Calculated properties

LiBiO3 (C2/m); HSE06; unit cell volume (Z = 4): 256.6 Å³
Zr3AlN (Cmcm); PBEsol; unit cell volume: 341.5 Å³; number of formula units Z: 4; volume per atom: 17.07 Å³
Ta4CN (P312); r2SCAN+rVV10; unit cell volume: 241.6 Å³; number of formula units Z: 3; volume per atom: 13.42 Å³
InN; PBEsol; unit cell volume: 61.99 Å³; number of atoms in the cell: 4
Ba2ZrTiO6 (P4/mmm); PBEsol; unit cell volume: 136.2 Å³; number of formula units Z: 1
Ga3NAs2 (I-4m2); r2SCAN+D3(BJ)-ATM; unit cell volume: 218.2 Å³; number of atoms in the cell: 12
CaCuF4 (P21/c); PBEsol; unit cell volume: 163.5 Å³; number of atoms in the cell: 12; volume per atom: 13.63 Å³
Sr2AgZn (Amm2); HSE06; unit cell volume (8 atoms): 262.7 Å³
IrSn2 (Fm-3m); r²SCAN; unit cell volume: 258.1 Å³; number of atoms in the cell: 12
La (I4/mmm); HSE06; unit cell volume: 77.63 Å³; number of atoms in the cell: 2
SiO2 (Cmc21); r²SCAN; unit cell volume (Z = 24): 1230 Å³
CuCNS (P63mc); LDA; unit cell volume: 126.8 Å³; number of atoms in the cell: 8